DFT results

According to r2SCAN+rVV10, CaLaNi (Immm) has a hull distance of 90 meV per atom, an energy of cohesion of 3.86 eV per atom, an electronic DOS g(E$_{F}$) of 0.74 per eV per atom, a bare Sommerfeld coefficient of 5.25 mJ/(mol K²) and a D$_{calc}$ of 4.56 g cm⁻³. According to r2SCAN+U, CrSnMoO$_{6}$ (P4$_{2}$nm) has a Cv (T = 50 K) of 13.5 J/(mol K), a Cv (T = 100 K) of 52.2 J/(mol K), a Cv (T = 200 K) of 122.4 J/(mol K), a Cv (T = 298 K) of 162.9 J/(mol K), a Cv (T = 600 K) of 205.2 J/(mol K) and a Cv (T = 1000 K) of 216.9 J/(mol K). According to DFT-r2SCAN, Li2EuSi (Pmmn) has a hull distance of 0.0 meV per atom, an energy of cohesion of 2.86 eV per atom, an electronic DOS g(E$_{F}$) of 0.42 per eV per atom, a bare Sommerfeld coefficient of 3.92 mJ/(mol K²) and a D$_{calc}$ of 3.70 g cm⁻³. At the r2SCAN, harmonic level, CaLa$_{3}$Rh$_{4}$O$_{14}$ (R-3m) shows a ratio of the frequencies just above and just below the lowest phonon gap in r2SCAN (1 for a gapless spectrum) of 1.01, a zero-point energy (r2SCAN) of 61.2 meV per atom and a vibrational entropy S$_{vib}$ at 298 K (r2SCAN) of 451 J/(mol K). At the DFT-r2SCAN level, GaNbO$_{4}$ (C2/m) shows a Cv (T = 50 K) of 12.0 J/(mol K), a Cv (T = 100 K) of 42.6 J/(mol K), a Cv (T = 200 K) of 87.6 J/(mol K), a Cv (T = 298 K) of 111.0 J/(mol K), a Cv (T = 600 K) of 136.8 J/(mol K) and a Cv (T = 1000 K) of 144.6 J/(mol K). According to PBEsol+DMFT, LaNbSi$_{3}$ (P6$_{3}$/mmc) has a linear specific heat coefficient γ of 6.525 mJ/(mol K²). According to DFT-r2SCAN, beta-Li$_{3}$TaO$_{4}$ (C2/c) has a vibrational entropy at 50 K of 6.4 J/(mol K), a vibrational entropy at 100 K of 25.6 J/(mol K), a vibrational entropy at 200 K of 82.4 J/(mol K), a vibrational entropy at 298 K of 135.2 J/(mol K), a vibrational entropy at 600 K of 253.6 J/(mol K) and a vibrational entropy at 1000 K of 350.4 J/(mol K). According to DFT-r2SCAN, LaNiSn2 (Cmcm) has a Cp at 300 K of 99.2 J/(mol K), a mass-specific heat capacity at 300 K of 0.228 kJ/(kg K) and a molar electronic heat capacity C$_{e}$ of 1.2 J/(mol K). At the PBEsol+DMFT level, PdSiTe (F-43m) shows a linear specific heat coefficient γ of 0.681 mJ/(mol K²). According to r2SCAN+rVV10, harmonic, at constant volume, AgGaTe$_{2}$ (I-42d) has a harmonic vibrational heat capacity at 298 K calculated with r2SCAN of 96.4 J/(mol K). According to PBEsol+DMFT, Ta2W9Mo (P-3m1) (-1.6% biaxial strain in the (11-20) plane) has a linear specific heat coefficient γ of 9.89 mJ/(mol K²). At the DFT-r2SCAN level, Y2InAl2 (P4/mbm) shows a hull distance of 40 meV per atom, an energy of cohesion of 4.12 eV per atom, an electronic DOS g(E$_{F}$) of 0.55 per eV per atom, a bare Sommerfeld coefficient of 6.45 mJ/(mol K²) and a D$_{calc}$ of 4.85 g cm⁻³.